formula; space group; method; result
tetragonal SrS3 (strontium trisulfide); #113; r2SCAN, fully quasi-harmonic; mean linear thermal expansion coefficient at room temperature within the full quasi-harmonic approximation (r2SCAN) 27.7 ppm/°C
orthorhombic Na2AgP; #63; r2SCAN, fully quasi-harmonic; mean linear thermal expansion coefficient at room temperature within the full quasi-harmonic approximation (r2SCAN) 31.5 ppm/°C
monoclinic SmNbO4 (samarium orthoniobate); #13; DFT-r2SCAN; "mean linear thermal expansion coefficient at room temperature within the full quasi-harmonic approximation (r2SCAN) 7.4 ppm/°C; percentage of the positive CTE contribution offset by negative-Grüneisen modes at room temperature (r2SCAN) 0.0 %"
LaCo4B4; P42/n; DFT-r2SCAN; "mean linear thermal expansion coefficient at room temperature within the full quasi-harmonic approximation (r2SCAN) 7.5 ppm/°C; percentage of the positive CTE contribution offset by negative-Grüneisen modes at room temperature (r2SCAN) 0.0 %"